Compound & Symmetry & Functional & Remark & Result \\
\hline
Ti$_{6}$SnBi & Pm-3 & GGA-PBEsol & - & volume of the conventional unit cell 141.1 Å³; number of atoms in the cell 8 \\
half-Heusler ZrNiGe & F-43m & GGA-PBEsol & - & volume of the unit cell (12 atoms) 197.2 Å³; volume per atom 16.44 Å³ \\
AgLaCuGa$_{2}$ & I-4m2 & r²SCAN & - & cell volume V 198.1 Å³; number of atoms in the cell 10 \\
RuNi2Si6 & P-3m1 & SevenNet-0 (machine-learned potential) & - & cell volume V (Z = 1) 125.6 Å³; volume per atom 13.95 Å³ \\
Mg$_{3}$Ir$_{4}$Ga$_{4}$ & Immm & r²SCAN & - & volume of the unit cell 351.6 Å³; number of formula units Z 2; volume per atom 15.98 Å³ \\
SmLuO3 & Pnma & r²SCAN & - & unit cell volume 278.4 Å³; number of formula units Z 4; volume per atom 13.92 Å³ \\
α-Fe$_{2}$O$_{3}$ & R-3c & GGA-PBEsol & doubtful: the run may have ended in a false, metastable or unconverged electronic or spin state & unit cell volume (hexagonal axes, 30 atoms) 281.1 Å³; volume per atom 9.371 Å³ \\
HgTl$_{2}$SnI$_{4}$ & C2/m & OFR2 & - & cell volume 599.5 Å³; number of formula units Z 2 \\
ZnSeO$_{3}$ & Pnma & r2SCAN+rVV10 & - & unit cell volume 225.4 Å³; number of atoms in the cell 20; volume per atom 11.27 Å³ \\
TiFeIrGa & F-43m & r²SCAN & - & cell volume V (Z = 4) 212.6 Å³ \\
Ba3MgZn2B3O9F3 & R3 & SevenNet-l3i5 (machine-learned potential) & - & unit cell volume (hexagonal axes) 892.6 Å³; number of atoms in the cell 63; volume per atom 14.17 Å³ \\
NiGe & P2$_{1}$3 & GGA-PBE & - & volume of the unit cell (8 atoms) 106.1 Å³ \\
Fe$_{2}$CoPdN & P4/mmm & r²SCAN & - & unit cell volume (5 atoms) 56.25 Å³ \\
Ti3ZnCo2 & P4/mmm & GGA-PBEsol & - & cell volume 80.23 Å³; number of atoms in the cell 6 \\
LaCrGe3 & P63/mmc & WC & - & conventional cell volume 185.1 Å³; number of atoms in the cell 10; volume per atom 18.51 Å³ \\
CaCu2SiS4 & I-42m & r²SCAN & - & cell volume V 313.3 Å³; number of atoms in the cell 16 \\
SrPtAs & P-6m2 & r²SCAN & - & conventional cell volume (3 atoms) 70.92 Å³ \\
wurtzite AlAs & - & r²SCAN & - & cell volume 91.81 Å³; number of atoms in the cell 4; volume per atom 22.95 Å³ \\
Hf$_{3}$Zr$_{3}$CuSb$_{2}$ & P-62m & r²SCAN & - & unit cell volume 190.5 Å³; number of atoms in the cell 9 \\
RuIr$_{2}$NiSi$_{8}$ & P2/m & GGA-PBE & - & conventional cell volume 179.7 Å³; number of atoms in the cell 12; volume per atom 14.97 Å³ \\
YCN & C2/m & GGA-PBEsol & - & cell volume V (Z = 4) 164.9 Å³; volume per atom 13.74 Å³ \\
BI$_{3}$ & P6$_{3}$/m & vdW-DF-C09 & - & volume of the unit cell 289.9 Å³; number of atoms in the cell 8 \\
MgZn$_{3}$HfO$_{6}$ & R3m & GGA-PBE & - & cell volume (hexagonal axes, 33 atoms) 404.1 Å³ \\
ordered AgTe$_{0.5}$S$_{0.5}$ & P1 & r2SCAN+rVV10 & - & volume of the conventional unit cell 188.9 Å³; number of atoms in the cell 8 \\